With PBE, we obtain for InCuH$_2$O$_2$ [P$\bar{4}$m2] a unit cell volume of 67.94 Å³, a number of atoms in the cell of 6 and a volume per atom of 11.32 Å³. With r²SCAN, we obtain for FePbTeO$_6$ [P$\bar{3}$1c] a unit-cell volume (Z = 2) of 241.4 Å³.